With r2SCAN+D3(BJ)-ATM, we obtain for Cs4RhO4 (No. 12) (remark: another spin order may be lower) a magnetic moment of 3.00 μB/formula unit.
Calculations on Ag6ScF12 (R-3) with r²SCAN (remark: the magnetic order is undecided) yield a net magnetic moment of 3.00 μB per formula unit.
With r²SCAN, we obtain for BeMn3Te4 (No. 156) (remark: not the ground state) a total magnetic moment of 15.00 μB/formula unit.
Calculations on RbGe3VO9 (No. 188) with PBE+U yield a total magnetic moment of 0.00 μB per formula unit.
Calculations on Fe3Co (No. 71) with LDA yield a magnetic moment of 9.43 μB per formula unit.
Calculations on NaSbO3 (C2/m) with optB86b-vdW yield a magnetic moment of 0.00 μB per formula unit.
Calculations on LaLuBi (No. 139) with r2SCAN+rVV10 (remark: the magnetic order is undecided) yield a total magnetic moment per formula unit of 0.00 μB.
With LDA, we obtain for Co5CuAl4 (No. 123) (remark: another spin order may be lower) a net magnetic moment of 0.66 μB per formula unit.
With rSCAN, we obtain for Fe5Co2PtNi2 (P4mm) (remark: another spin order may be lower) a net moment m per formula unit of 20.63 μ_B.
With AM05, we obtain for CuCr5Se8 (F-43m) a magnetic moment of 15.00 μB per formula unit.
Calculations on PbLuMn2Te8 (No. 99) with GGA-PBEsol yield a total spin moment per formula unit of 0.00 μB.
With r2SCAN+SOC, we obtain for MnAu4 (I4/m) a total spin moment per formula unit of 4.34 μB.
Calculations on FeCo3Ni3 (P63/m) with rVV10 yield a net moment m per formula unit of 9.20 μ_B.
With r²SCAN, we obtain for titanium monoxide (No. 221) a magnetic moment of 0.4 μB per formula unit.
Calculations on Fe3CoPdNi (No. 38) with GGA-PBE (remark: another spin order may be lower) yield a magnetic moment per formula unit of 10.54 μB.
With GGA-PBE, we obtain for Cs2CrO3S (No. 12) a magnetic moment of 0.00 μB/formula unit.
With v2-sregTM, we obtain for neptunium dodecaboride (No. 225) a total magnetic moment per formula unit of 3.52 μB.
Calculations on CsRh8Al6Te2 (P4/mmm) with r²SCAN yield a net moment of 0.00 μB/formula unit.
With Hartree-Fock, we obtain for MnGe3S2Te2 (No. 166) (remark: another spin order may be lower) a total spin moment per formula unit of 5.00 μB.
Calculations on Yb3TaO6 (No. 12) with r²SCAN yield a net magnetic moment of 1.0 μB/formula unit.
With r2SCAN+rVV10, we obtain for Ga2GeSe (No. 122) a magnetic moment per formula unit of 0.00 μB.
With BEEF-vdW, we obtain for Fe3PdB2 (No. 42) a total spin moment per formula unit of 6.79 μB.
Calculations on Y7Ac8ScO24 (P-1) with r²SCAN yield a total spin moment per formula unit of 0.00 μB.
Calculations on Pr2BeSb4 (No. 115) with r2SCAN+rVV10 (remark: 4f moments left out) yield a magnetic moment per formula unit of 0.00 μB.